DFT results

With r2SCAN+rVV10, we obtain for MnAuNbS<sub>4</sub> (space group Cm) a cell volume V (14 atoms) of 251.0 Å³ and a volume per atom of 17.93 Å³.

With r2SCAN+rVV10, we obtain for InGaBr<sub>2</sub> (space group Pmma) a cell volume V of 231.1 Å³, a number of formula units Z of 2 and a volume per atom of 28.89 Å³.

With r2SCAN, we obtain for Mn3Pd12Sb (space group P4/mmm) a cell volume V of 243.0 Å³ and a number of atoms in the cell of 16.

With r2SCAN, we obtain for Au<sub>8</sub>Sn<sub>3</sub> (space group C2/m) a cell volume V of 445.3 Å³ and a number of atoms in the cell of 22.

With PBE, we obtain for KVTe<sub>2</sub> (space group P2<sub>1</sub>/m) a cell volume V (Z = 2) of 236.8 Å³.

Calculations on Mn<sub>2</sub>CoGe (space group P4/mmm) with LDA yield a cell volume V (4 atoms) of 44.94 Å³.

Calculations on Cs<sub>2</sub>YInCl<sub>6</sub> (space group Fm-3m) with r2SCAN yield a cell volume V (Z = 4) of 1445 Å³.

Calculations on Ga<sub>2</sub>NP (space group R3m) with SevenNet-0 (machine-learned potential) yield a cell volume V (hexagonal axes, Z = 3) of 200.9 Å³.